## GaSiTe3 in P-31m, at 300 K
r²SCAN+rVV10 results
median mean free path of heat-carrying phonons: 24 nm
median heat-carrier speed: 1.9 km s⁻¹
median relaxation time τ of the heat carriers: 11 ps

## IrNiCu₃Al₅ in Cm, [100]–[010] shear strain: +3%
r²SCAN results
density of states within about 0.2 eV of the Fermi energy: 0.298 states/eV per atom
energy relative to the unstrained structure: 3.208 meV/atom
shear stress: 2.482 GPa

## Ca₃Ni₆Ge₂ in Im-3m
r²SCAN results
electron population outside the atomic regions per formula unit: 0.20

## thiourea in P4/nmm
SevenNet-0+D3(BJ) (machine-learned potential) results
polycrystalline shear modulus in the Voigt-Reuss-Hill approximation: 11.69 GPa
Young's modulus (Voigt–Reuss–Hill average): 30.22 GPa
C11: 35.35 GPa
C12: 10.57 GPa
C13: 19.74 GPa
C33: 61.08 GPa

## Zn₈Al in I4/mmm
r²SCAN results
CIELAB lightness L*: 95
colour parameter a*: 3
b* (CIELAB color): 11
C*: 11

## Zr₄AuC₃ in P6₃/mmc
r²SCAN results
CIELAB lightness L*: 73
colour parameter a*: 4
b* (CIELAB color): 3
C*: 5

## LiTmNiSn in F-43m
r²SCAN results
enthalpy of formation: -0.62 eV per atom

## tetragonal Hf₅Te₄(110) on rhombohedral MgPdF₆(11-20)
r²SCAN+rVV10 results
remark: this method failed a lab check: work of separation
ideal work of separation: 3.59 J/m²